r2SCAN gives rhombohedral ordered Sr0.25Ca0.75Al2 in R3m a R(450 nm) of 62 %, a R(550 nm) of 51 %, a R(633 nm) of 59 % and a R(650 nm) of 60 %. r2SCAN gives trigonal CaHf2P3 in P-3m1 a main component V_zz of the EFG tensor at Ca of -0.25 ×10²¹ V/m², a (V_xx − V_yy)/V_zz at the Ca site of 0.00, an unsigned quadrupole coupling constant (QCC) of Ca of 0.249 MHz, a highest NQR transition frequency for Ca of 0.053 MHz, a main component V_zz of the EFG tensor at Hf of -2.48 ×10²¹ V/m² and a (V_xx − V_yy)/V_zz at the Hf site of 0.00. r²SCAN with HSE06 band edges predicts that a ScPt/H-terminated diamond (001) Schottky junction (remark: this method failed its lab check) has a Φ_Bn of 4.91 eV and a Φ_Bp of 0.39 eV. r²SCAN+rVV10 with HSE06 band edges gives Se vacancy in AgZnInSe3 in Cm (site 2a at 0.5 0 0.27, in the growth that favours it most) (remark: further charges may be stable) a formation energy (charge +2, Fermi level at VBM) of 1.55 eV and a formation energy (charge 0, Fermi level at VBM) of 1.52 eV. r2SCAN predicts that hexagonal Y3Co11B4 (10-11) in P6/mmm (Co termination above YCo3B) has a workfunction of 4.0 eV. r2SCAN gives monoclinic Hf2Zr2N3 (101) in C2/m a workfunction of 2.9 eV. r²SCAN+rVV10 predicts that orthorhombic Cs2RbScBr6 in Pmmn has a Cs 5p orbital occupancy per atom of 6.0, a Cs 5p-band center vs. VBM (occupied states) of -6.73 eV, a Rb 4p orbital occupancy per atom of 6.0, a Rb 4p-band center vs. VBM (occupied states) of -9.13 eV, a Sc 3d orbital occupancy per atom of 1.5 and a Br 4p orbital occupancy per atom of 5.6. r2SCAN predicts that tetragonal TaMnCu6 in P4/mmm (with the lattice vectors of TaMnNi6) has a net spin moment of 0.5 μ_B/atom.